DFT results

According to rVV10, Ta4MoS10 (space group R3m, #160) has a unit-cell volume (hexagonal axes) of 884.6 Å³ and a number of formula units Z of 3.
At the r2SCAN level, Hf6MnPt2 (space group Amm2, #38) shows a unit-cell volume (Z = 2) of 344.9 Å³.
At the PBEsol level, calcium sulfate (space group F-43m, #216) shows a unit-cell volume of 606.2 Å³ and a number of formula units Z of 4.
According to r2SCAN, Ni26Pt6Ge30BSb (space group Pm) has a unit-cell volume of 889.0 Å³ and a number of atoms in the cell of 64.
At the r²SCAN+D3(BJ)-ATM+SOC level, K3H2F (space group Immm, #71) shows a unit-cell volume (12 atoms) of 246.6 Å³ and a volume per atom of 20.55 Å³.
At the r2SCAN level, Nb5Rh6Sn (space group Cmmm, #65) shows a unit-cell volume of 379.9 Å³, a number of formula units Z of 2 and a volume per atom of 15.83 Å³.
According to r2SCAN, Mg4TaN4 (space group P-1, #2) has a unit-cell volume of 423.4 Å³, a number of atoms in the cell of 36 and a volume per atom of 11.76 Å³.
At the r2SCAN level, Re4Co3Ru (space group P-6m2, #187) shows a unit-cell volume of 105.2 Å³, a number of formula units Z of 1 and a volume per atom of 13.15 Å³.
According to PBEsol, L12 AgCu3 (space group Pm-3m, #221) has a unit-cell volume of 50.82 Å³ and a number of atoms in the cell of 4.
At the PBE level, La3Fe13B2 (space group P6/mmm, #191) shows a unit-cell volume of 256.5 Å³ and a number of atoms in the cell of 18.
According to r2SCAN, sodium trihydrogen selenite (space group P2_1/c, #14) has a unit-cell volume of 287.0 Å³ and a number of atoms in the cell of 24.
At the HSEsol level, La2SbH3 (space group C2/m) shows a unit-cell volume of 435.1 Å³ and a number of formula units Z of 4.